DFT results

When Pt3TeSOSe3 (Cm, #8) is calculated with rVV10, the volume of the conventional unit cell (Z = 2) is 376.3 Å³.